Calculated properties

Calculations on C6H6NO8PrS (space group P-1) with r2SCAN+rVV10 yield a nearest neighbours (H–O) of 0.98 Å, a nearest neighbours (H–C) of 1.08 Å, a nearest neighbours (C–O) of 1.24 Å, a nearest neighbours (N–O) of 1.30 Å, a nearest neighbours (C–C) of 1.37 Å and a nearest neighbours (O–S) of 1.46 Å.

With HSE06 hybrid DFT, we obtain for Ag1 Sc1 Se2 (space group P3m1) a calculated smallest direct gap of 2.457 eV and a hole mass (harmonic mean over directions) of 0.346 m_e.

Calculations on PbCuCmSe3 (space group Cmcm) with r2SCAN+rVV10 yield an electron mass (along b) of 0.49 m_e, an electron mass (along a) of 0.56 m_e and an electron mass (along c) of 2.3 m_e.

Calculations on S on F's site in SnPO3F (space group P21/c) with HSE06 hybrid DFT yield a transition level above valence band (+1/-1) of 1.36 eV and a transition level below conduction band (+1/-1) of 3.10 eV.

With r2SCAN+rVV10, we obtain for CaSnSe3 (space group R-3) a field gradient Vzz (Se) of -23.4 ×10²¹ V/m² and a field gradient's asymmetry (Se) of 0.66.

Calculations on Au1 Ca3 In3 Sn2 (space group P-62m) with r2SCAN meta-GGA yield a bulk modulus of 52 GPa.

With r2SCAN+SOC, we obtain for conduction-band electrons in fresnoite (Ba2TiSi2O8) a highest power factor over relaxation time (300 K) of 7.7 ×10¹⁰ W/(m K² s), a highest power factor over relaxation time (600 K) of 7.4 ×10¹⁰ W/(m K² s) and a highest power factor over relaxation time (900 K) of 5.8 ×10¹⁰ W/(m K² s).

With r2SCAN+rVV10 with HSE06 band edges, we obtain for Mo0.75W0.25Te2/MoSe2 bilayer (remark: this method failed a lab check: barrier for holes) a hole barrier from the lower sheet into the upper of -0.568 eV.

With r2SCAN+rVV10 with HSE06 band edges, we obtain for an In_Cd center in Cd1 Ga1 Sb1 Se1 (space group R3m) (in the growth that favours it most) a formation energy with Fermi level at valence band top (charge +1) of -0.25 eV, a formation energy with Fermi level at valence band top (charge 0) of 0.71 eV and a formation energy with Fermi level at valence band top (charge -1) of 2.27 eV.

Calculations on bcc cobalt with r2SCAN meta-GGA yield a mean Bader basin volume (Co) of 11.0 Å³.

Calculations on a Mg2 Mn1 Se3(100) slab (space group Imm2) (8.4 Å film) with optPBE-vdW (remark: not the ground state) yield a surface electron affinity of 4.34 eV.

Calculations on Bi2 Cs1 Mg4 Sb1 (space group P4/mmm) with r2SCAN meta-GGA yield an elastic Debye temperature of 186.3 K.

With PET-MAD-S 1.6 (machine-learned potential), we obtain for Mg2 Pb1 Se4 Zn1 (space group Pm) (on the lattice of PbCd2ZnSe4) (remark: without LO-TO splitting) a highest zone-center phonon frequency of 272 cm⁻¹.

Calculations on Sr8RuIrO12 (space group R-3) with r2SCAN meta-GGA yield a formation energy of -2.58 eV per atom.

Calculations on conduction-band electrons in Ag1 As3 Ge2 (space group Cc) with HSE06+SOC yield a Seebeck coefficient at 600 K (doping 1e+18 per cm³) of 18 μV/K, a Seebeck coefficient at 600 K (doping 1e+19 per cm³) of 1 μV/K, a Seebeck coefficient at 600 K (doping 1e+20 per cm³) of -89 μV/K and a Seebeck coefficient at 600 K (doping 1e+21 per cm³) of -39 μV/K.

With r2SCAN+U shifted to the HSE06 gap, we obtain for F11 Na1 Ti1 Zr2 (space group C2/m) a calculated onset above band gap of 0.02 eV, an onset of direct absorption at 10 per μm of 2.27 eV and an efficiency of an ideal solar cell 0.5 μm thick by direct absorption of 22.7 %.